Calculated properties

## VPt4SSe9 in P3m1, point defect As(Se) (site 8 of 9), substituted fraction x = 1/27
PET-OMat-S (machine-learned potential) results
remark: doubtful: it includes the strain energy of another functional's geometry
substitution energy: 0.44 eV

## RbLiO in Pnma, (001) surface, terminated by Rb over O, from the bulk band edges
DFT (r2SCAN) results
surface ionization energy: 2.04 eV

## CaLa2Cu in P4mm
DFT (r2SCAN) results
width of hyperbolic range: 0.00 eV
mean interband ε2 from 800 to 2500 nm: 41

## cubic ScNi2(100)/cubic ZrRu(110) stack
r2SCAN+rVV10 results
work of separation: 3.80 J/m²
shortest distance across: 2.47 Å
contact potential: 0.08 eV

## cubic iridium triarsenide (100) grown on orthorhombic molybdenum trioxide (100)
r2SCAN+rVV10 with HSE06 band edges results
valence offset (film less substrate): 3.24 eV
conduction offset (film less substrate): 0.77 eV

## Rh(111) on Al2SiO5(101) (andalusite structure)
r2SCAN+rVV10 with HSE06 band edges results
electron barrier: 3.20 eV

## MgZn7O8 in P3m1
DFT (r2SCAN) results
net magnetic moment: 0.00 μB per atom

## Mg2Sn2Bi in P2_1/m
r2SCAN+rVV10 results
permittivity at 633 nm (ε1): -22
permittivity at 633 nm (ε2): 8.7

## CsGeP in P6_3mc
r2SCAN+rVV10 results
hole mass (in the ab plane): 0.92 m_e
hole mass (along c): 0.19 m_e

## La4Ir3 in C2/m
DFT (r2SCAN) results
elastic constant (C44): 20.4 GPa
elastic constant (C55): 14.0 GPa
elastic constant (C66): 23.3 GPa
elastic constant (C15): -7.1 GPa
elastic constant (C25): -2.1 GPa
elastic constant (C35): -1.1 GPa

## Sn2GeF8 in C2/m
r2SCAN+rVV10 results
gap slope with pressure: -135 meV/GPa
computed gap slope with log volume: 2.90 eV
computed least direct gap slope with log volume: 2.23 eV
hydrostatic bulk modulus: 21.4 GPa

## wurtzite GaN in P63mc, N vacancy
r2SCAN with HSE06 band edges results
remark: further charges may be stable
zero phonon line (electron capture at charge +3): 2.80 eV
mean phonon energy (electron capture at charge +3): 38 meV